Computed values

Within r²SCAN, La2CP (P1) is found to have an energy above the convex hull of 8 meV per atom, a cohesive energy (E_coh) of 5.76 eV per atom, a density of states at the Fermi level of 0.36 per eV per atom, a Sommerfeld parameter γ from the bare DOS at E_F of 3.44 mJ/(mol K²) and a volumetric mass density of 5.86 g/cc.
Mg2RhGe (P63/mmc) was studied in r²SCAN, where its energy above the convex hull equals 0.0 meV per atom, its cohesive energy (E_coh) equals 3.71 eV per atom, its density of states at the Fermi level equals 0.23 per eV per atom, its Sommerfeld parameter γ from the bare DOS at E_F equals 2.20 mJ/(mol K²) and its volumetric mass density equals 5.38 g/cc.
Within r²SCAN, ScZr2TaO (P4/mmm) is found to have an energy above the convex hull of 132 meV per atom, a cohesive energy (E_coh) of 6.41 eV per atom, a density of states at the Fermi level of 0.59 per eV per atom, a Sommerfeld parameter γ from the bare DOS at E_F of 6.95 mJ/(mol K²), a volumetric mass density of 7.99 g/cc and a formation enthalpy with spin-orbit coupling of -1.167 eV per atom.
Co4Pt3 (I4/mmm) was studied in r²SCAN, where its energy above the convex hull equals 71 meV per atom, its cohesive energy (E_coh) equals 5.20 eV per atom, its density of states at the Fermi level equals 0.76 per eV per atom, its Sommerfeld parameter γ from the bare DOS at E_F equals 12.60 mJ/(mol K²), its volumetric mass density equals 15.13 g/cc and its formation enthalpy with spin-orbit coupling equals -0.053 eV per atom.
Within r²SCAN, Fe3Co4Zn (P4/mmm) is found to have an energy above the convex hull of 29 meV per atom, a cohesive energy (E_coh) of 4.45 eV per atom, a density of states at the Fermi level of 0.61 per eV per atom, a Sommerfeld parameter γ from the bare DOS at E_F of 11.44 mJ/(mol K²) and a volumetric mass density of 8.58 g/cc.
Ti2Fe2Zn (Immm) was studied in r²SCAN, where its energy above the convex hull equals 243 meV per atom, its cohesive energy (E_coh) equals 4.03 eV per atom, its density of states at the Fermi level equals 0.81 per eV per atom, its Sommerfeld parameter γ from the bare DOS at E_F equals 9.50 mJ/(mol K²) and its volumetric mass density equals 6.34 g/cc.
Within r²SCAN, Sc2ZnAl (Fm-3m) is found to have an energy above the convex hull of 0.0 meV per atom, a cohesive energy (E_coh) of 3.73 eV per atom, a density of states at the Fermi level of 0.60 per eV per atom, a Sommerfeld parameter γ from the bare DOS at E_F of 5.64 mJ/(mol K²) and a volumetric mass density of 4.00 g/cc.
CaNiAlSi2 (I-4m2) was studied in r²SCAN, where its energy above the convex hull equals 29 meV per atom, its cohesive energy (E_coh) equals 4.46 eV per atom, its density of states at the Fermi level equals 0.24 per eV per atom, its Sommerfeld parameter γ from the bare DOS at E_F equals 2.90 mJ/(mol K²) and its volumetric mass density equals 3.68 g/cc.
Cs3PdPb4 (Pmmn) was studied in r²SCAN, where its energy above the convex hull equals 43 meV per atom, its cohesive energy (E_coh) equals 2.51 eV per atom, its density of states at the Fermi level equals 0.28 per eV per atom, its Sommerfeld parameter γ from the bare DOS at E_F equals 5.36 mJ/(mol K²), its volumetric mass density equals 6.17 g/cc and its formation enthalpy with spin-orbit coupling equals -0.354 eV per atom.
K2CaCu2Se4 (C2/m) was studied in r2SCAN+rVV10, where its energy above the convex hull equals 70 meV per atom, its cohesive energy (E_coh) equals 3.62 eV per atom, its density of states at the Fermi level equals 0.68 per eV per atom, its Sommerfeld parameter γ from the bare DOS at E_F equals 14.49 mJ/(mol K²) and its volumetric mass density equals 4.19 g/cc.
C9H13EuN4O9 (P-1) was studied in r2SCAN+rVV10, where its energy above the convex hull equals 157 meV per atom, its cohesive energy (E_coh) equals 4.85 eV per atom, its density of states at the Fermi level equals 0.15 per eV per atom, its Sommerfeld parameter γ from the bare DOS at E_F equals 13.0 mJ/(mol K²) and its volumetric mass density equals 2.48 g/cc.
Within r²SCAN, Y7Ru6Sn23 (P-3m1) is found to have an energy above the convex hull of 0.0 meV per atom, a cohesive energy (E_coh) of 4.42 eV per atom, a density of states at the Fermi level of 0.38 per eV per atom, a Sommerfeld parameter γ from the bare DOS at E_F of 32.4 mJ/(mol K²), a volumetric mass density of 7.86 g/cc and a formation enthalpy with spin-orbit coupling of -0.485 eV per atom.
Within r²SCAN, Ni2AuIn (P4/mmm) is found to have an energy above the convex hull of 44 meV per atom, a cohesive energy (E_coh) of 3.88 eV per atom, a density of states at the Fermi level of 0.24 per eV per atom, a Sommerfeld parameter γ from the bare DOS at E_F of 2.28 mJ/(mol K²), a volumetric mass density of 12.41 g/cc and a formation enthalpy with spin-orbit coupling of -0.111 eV per atom.
Within r²SCAN, HfIrPtCu (Pmmm) is found to have an energy above the convex hull of 9 meV per atom, a cohesive energy (E_coh) of 6.56 eV per atom, a density of states at the Fermi level of 0.18 per eV per atom, a Sommerfeld parameter γ from the bare DOS at E_F of 1.72 mJ/(mol K²), a volumetric mass density of 17.29 g/cc and a formation enthalpy with spin-orbit coupling of -0.787 eV per atom.
Pu2Mo3Si4 (P21/c) was studied in r²SCAN, where its energy above the convex hull equals 0.0 meV per atom, its cohesive energy (E_coh) equals 5.23 eV per atom, its density of states at the Fermi level equals 0.79 per eV per atom, its Sommerfeld parameter γ from the bare DOS at E_F equals 16.74 mJ/(mol K²), its volumetric mass density equals 9.70 g/cc and its formation enthalpy with spin-orbit coupling equals -0.574 eV per atom.
Ti2CBi (P63/mmc) was studied in r²SCAN, where its energy above the convex hull equals 61 meV per atom, its cohesive energy (E_coh) equals 5.43 eV per atom, its density of states at the Fermi level equals 0.75 per eV per atom, its Sommerfeld parameter γ from the bare DOS at E_F equals 7.04 mJ/(mol K²), its volumetric mass density equals 8.27 g/cc and its formation enthalpy with spin-orbit coupling equals -0.593 eV per atom.
Within r²SCAN, CsRb14Tl27 (P-62m) is found to have an energy above the convex hull of 0.0 meV per atom, a cohesive energy (E_coh) of 1.78 eV per atom, a density of states at the Fermi level of 0.40 per eV per atom, a Sommerfeld parameter γ from the bare DOS at E_F of 39.5 mJ/(mol K²), a volumetric mass density of 6.76 g/cc and a formation enthalpy with spin-orbit coupling of -0.213 eV per atom.
Sr2ZnBi2 (Ibam) was studied in r2SCAN+rVV10, where its energy above the convex hull equals 0.0 meV per atom, its cohesive energy (E_coh) equals 2.99 eV per atom, its density of states at the Fermi level equals 0.03 per eV per atom, its Sommerfeld parameter γ from the bare DOS at E_F equals 0.30 mJ/(mol K²), its volumetric mass density equals 6.60 g/cc and its formation enthalpy with spin-orbit coupling equals -0.841 eV per atom.
MgRh2B2 (Fddd) was studied in r²SCAN, where its energy above the convex hull equals 62 meV per atom, its cohesive energy (E_coh) equals 5.43 eV per atom, its density of states at the Fermi level equals 0.06 per eV per atom, its Sommerfeld parameter γ from the bare DOS at E_F equals 0.70 mJ/(mol K²) and its volumetric mass density equals 6.26 g/cc.
Sr3In2Sn2 (Immm) was studied in r²SCAN, where its energy above the convex hull equals 30 meV per atom, its cohesive energy (E_coh) equals 3.08 eV per atom, its density of states at the Fermi level equals 0.27 per eV per atom, its Sommerfeld parameter γ from the bare DOS at E_F equals 4.48 mJ/(mol K²), its volumetric mass density equals 5.07 g/cc and its formation enthalpy with spin-orbit coupling equals -0.695 eV per atom.
Within r²SCAN, Sr3Rh2PaO9 (C2/m) is found to have an energy above the convex hull of 60 meV per atom, a cohesive energy (E_coh) of 5.72 eV per atom, a density of states at the Fermi level of 0.23 per eV per atom, a Sommerfeld parameter γ from the bare DOS at E_F of 8.1 mJ/(mol K²), a volumetric mass density of 6.85 g/cc and a formation enthalpy with spin-orbit coupling of -2.523 eV per atom.
Within r²SCAN, La4Ce3TbN8 (R-3m) is found to have an energy above the convex hull of 10 meV per atom, a density of states at the Fermi level of 0.53 per eV per atom, a Sommerfeld parameter γ from the bare DOS at E_F of 20.0 mJ/(mol K²), a volumetric mass density of 7.55 g/cc and a total magnetic moment without the Tb 4f contribution of 1.62 μB per formula unit.
CaHf2F11 (Ibam) was studied in r²SCAN, where its energy above the convex hull equals 93 meV per atom, its cohesive energy (E_coh) equals 5.49 eV per atom, its density of states at the Fermi level equals 0.73 per eV per atom, its Sommerfeld parameter γ from the bare DOS at E_F equals 24.1 mJ/(mol K²), its volumetric mass density equals 4.82 g/cc and its formation enthalpy with spin-orbit coupling equals -3.743 eV per atom.
Within r²SCAN, Cu2Cr3SbS8 (R-3m) is found to have an energy above the convex hull of 0.0 meV per atom, a cohesive energy (E_coh) of 3.94 eV per atom, a density of states at the Fermi level of 0.03 per eV per atom, a Sommerfeld parameter γ from the bare DOS at E_F of 0.8 mJ/(mol K²), a volumetric mass density of 4.36 g/cc and a formation enthalpy with spin-orbit coupling of -0.765 eV per atom.